With r²SCAN+U, we obtain for K2NaCeCl6 in #14 a Vzz(K) of -0.81 ×10²¹ V/m², a K quadrupolar asymmetry parameter ηQ of 0.73, a K NQCC (absolute value) of 1.17 MHz, a highest K NQR frequency of 0.638 MHz, a Vzz(Na) of 0.11 ×10²¹ V/m² and a Na quadrupolar asymmetry parameter ηQ of 0.71.
With r²SCAN+rVV10, we obtain for Zn2In2S5 in #160 an energy above the convex hull of 86 meV per atom, a cohesive energy per atom of 3.45 eV/atom and a density ρ of 4.41 g/cc.
Calculations on NaAgLiSb in #186 (ε_biax = +1% in the (0001) plane) with AM05 yield a lowest ω_opt(Γ) (< 0 if imaginary) of 30.89 cm^-1.
With DFT-PBEsol, we obtain for MgLaYAl in #216 a lowest ω_opt(Γ) (< 0 if imaginary) of 140.5 cm^-1.
With DFT-r2SCAN, we obtain for Sr3AgBiO6 in #167 a per-axis rms displacement of Ag atoms from equilibrium at 0 K of 0.051 Å, a per-axis rms displacement of Sr atoms from equilibrium at 0 K of 0.041 Å, a per-axis rms displacement of Bi atoms from equilibrium at 0 K of 0.027 Å and a per-axis rms displacement of O atoms from equilibrium at 0 K of 0.063 Å.
Calculations on a RuAl contact to BeTe(001) with r²SCAN with HSE06 band edges (remark: this method failed a lab check: a barrier's change between two contacts on one III–V crystal; this method failed a lab check: a barrier's change between two nitrides or other such compounds on Si or Ge) yield an n-type SBH of 2.24 eV and a p-type SBH of 0.17 eV.
Calculations on NaAgSnBr6 in #149 with r²SCAN+rVV10 yield an electron effective mass of 0.53 m0.
Calculations on In8GaSn6 in #148 with DFT-r2SCAN yield a L* value of 93, a CIELAB a* of 0.00, a b* of 0.00 and a CIELAB chroma C* of 0.00.
Calculations on electrons in Cu2CdGeSe3S in Cm with HSE06+SOC yield a peak relaxation-time-normalized power factor at 300 K of 1.6 ×10¹⁰ W/(m K² s), a peak relaxation-time-normalized power factor at 600 K of 6.9 ×10¹⁰ W/(m K² s) and a peak relaxation-time-normalized power factor at 900 K of 15 ×10¹⁰ W/(m K² s).
With optB88-vdW, we obtain for CoNiGaHg in #47 (remark: doubtful: it includes the strain energy of another functional's geometry) an energy relative to the composition-weighted average of CoNiGa2 and CoNiHg2 in their P4/mmm forms of -3.824 meV per atom.
Calculations on a film with its surfaces parallel to the (10-10) planes of Ti2NiAl3 (ca. 9 Å thick, in the ordered crystal's own setting, outermost Al sites occupied by Pt) with DFT-r2SCAN yield a calculated energy band gap of 0.00 eV.
Calculations on Cs2Cu2TiSe4 in #132 with r²SCAN+rVV10 (remark: without LO-TO splitting) yield a maximum zone-center phonon frequency (no LO-TO splitting) of 347 cm^-1.